Calculated properties

Crystal & Space group & System & Theory & Remark & Result \\
\hline
BaSr11Al4O16F4 & P422, tetragonal & - & r2SCAN & - & isochoric specific heat at 298 K 0.477 J/(g K) \\
Ag2InGaTe4 & I-4 & V on Ga's site & r2SCAN+rVV10 with HSE06 band edges & further charges may be stable & unpaired electrons (charge 0) 2; unpaired electrons (charge -1) 3 \\
In3NpBr7 & Cm & - & r2SCAN+U & - & energy above hull 134 meV/atom; density 4.78 g/cm³ \\
CaSnS2 & Pmn21, orthorhombic & - & HSE06 & - & computed least direct gap 0.97 eV; computed band gap with spin-orbit coupling 0.92 eV; computed least direct gap with spin-orbit coupling 0.93 eV \\